crystal	symmetry	method	result
Sr$_{4}$ZnCdBi$_{4}$	Cm	r²SCAN	cell volume (20 atoms) 698.6 Å³; volume per atom 34.93 Å³
La2Rh3Ir2B4	Fmmm	r²SCAN	unit cell volume 631.4 Å³; number of formula units Z 4; volume per atom 14.35 Å³
YBi3Mo4N12	C2	r²SCAN	volume of the unit cell 632.4 Å³; number of formula units Z 2; volume per atom 15.81 Å³
PbSi$_{4}$C$_{3}$Ge$_{2}$	P3m1	GFN1-xTB (tight binding)	conventional cell volume 160.6 Å³; number of atoms in the cell 10